Simulation summary

MgCd$_{2}$S$_{2}$Se (P3m1) by vdW-DF-cx -> volume of the unit cell (Z = 1) 155.7 Å³
manganous iodide (Ibam) by HSE06+D3 -> volume of the unit cell 444.4 Å³, number of atoms in the cell 12
Na$_{2}$HgSiTe$_{4}$ (I-42m) by DFT (r2SCAN) -> volume of the unit cell 569.5 Å³, number of formula units Z 2
MgAu2Al2 (Pmmn) by DFT (r2SCAN) -> volume of the unit cell 180.1 Å³, number of atoms in the cell 10
BaPdF$_{5}$ (P-1) by DFT (r2SCAN) -> volume of the unit cell (14 atoms) 207.6 Å³, volume per atom 14.83 Å³
CoNiSi$_{4}$ (P4/mmm) by PET-OMat-S (machine-learned potential) -> volume of the unit cell 77.65 Å³, number of atoms in the cell 6, volume per atom 12.94 Å³
TiRhNi2 (P4/mmm) by r2SCAN+rVV10 -> volume of the unit cell 48.86 Å³, number of formula units Z 1
Al$_{4}$MgZnO$_{8}$ (F-43m) by PBE+D3 -> volume of the unit cell 543.1 Å³, number of formula units Z 4
BiSc$_{2}$F$_{3}$ (P4mm) by r2SCAN+rVV10 -> volume of the unit cell 240.6 Å³, number of formula units Z 2
H$_{2}$SiO (P-1) by r2SCAN+D4 -> volume of the unit cell (16 atoms) 195.8 Å³, volume per atom 12.24 Å³
Mo3ReS8 (Pmm2) by PBE+D3(BJ) -> volume of the unit cell (Z = 1) 205.5 Å³
Sn$_{2}$Ge (Fm-3m) by DFT (PBE) -> volume of the unit cell (Z = 4) 339.4 Å³
RbInSn2 (P212121) by DFT (r2SCAN) -> volume of the unit cell 534.6 Å³, number of formula units Z 4, volume per atom 33.41 Å³
ZnSe (I4/mmm) by vdW-DF2 -> volume of the unit cell 202.2 Å³, number of formula units Z 4
strontium indium oxide (P2$_{1}$/m) by DFT (r2SCAN) -> volume of the unit cell 207.6 Å³, number of formula units Z 2
NaPoSeS (F222) by PET-MAD-S 1.6 (machine-learned potential) -> volume of the unit cell (Z = 8) 816.3 Å³
In$_{2}$GaBN$_{4}$ (Pm) by DFT (PBEsol) -> volume of the unit cell (Z = 1) 93.07 Å³
Na$_{3}$Ga$_{3}$WO$_{6}$(AsO$_{4}$)$_{2}$ (P321) by DFT (r2SCAN) -> volume of the unit cell (Z = 1) 295.1 Å³, volume per atom 12.83 Å³
NaSr$_{4}$GdYAl(BO$_{3}$)$_{6}$ (P1) by DFT (r2SCAN) -> volume of the unit cell (Z = 1) 377.3 Å³
C$_{3}$H$_{6}$N$_{8}$ (P-1) by PET-OMat-S+D3(BJ) (machine-learned potential) -> volume of the unit cell (Z = 2) 296.8 Å³
lanthanum orthoniobate (I4$_{1}$/amd) by DFT (r2SCAN) -> volume of the unit cell 396.2 Å³, number of formula units Z 4
LiCaC$_{2}$N (Cm) by DFT (PBEsol) -> volume of the unit cell (10 atoms) 125.6 Å³
Ni$_{2}$Al$_{2}$O$_{5}$ (C2/m) by r2SCAN+U -> volume of the unit cell (36 atoms) 337.7 Å³, volume per atom 9.380 Å³
V$_{4}$SnTe (I4mm) by DFT (r2SCAN) -> volume of the unit cell (12 atoms) 219.5 Å³
FeSb$_{2}$O(O$_{3}$)F$_{11}$ (P1) by r2SCAN+U+rVV10 -> volume of the unit cell 247.0 Å³, number of formula units Z 1
V$_{4}$O$_{9}$(OH) (Aem2) by r2SCAN+U -> volume of the unit cell 717.0 Å³, number of formula units Z 4, volume per atom 11.95 Å³
InGa$_{3}$PAs$_{3}$ (R3m) by hybrid DFT (HSE06) -> volume of the unit cell (hexagonal axes) 567.0 Å³, number of formula units Z 3
Al$_{4}$PAs$_{3}$ (P-43m) by GFN1-xTB (tight binding) -> volume of the unit cell 172.3 Å³, number of formula units Z 1, volume per atom 21.53 Å³
Tl3InAs2 (Ibam) by r2SCAN+rVV10 -> volume of the unit cell 694.1 Å³, number of atoms in the cell 24, volume per atom 28.92 Å³
In3Ga2As5 (C2) by DFT (PBEsol) -> volume of the unit cell (20 atoms) 518.6 Å³
ZnIn$_{2}$P$_{2}$I$_{2}$ (R3m) by DFT (LDA) -> volume of the unit cell (hexagonal axes, 42 atoms) 1199 Å³, volume per atom 28.55 Å³
HgTlSi$_{7}$As (P3m1) by r2SCAN+rVV10 -> volume of the unit cell (10 atoms) 229.3 Å³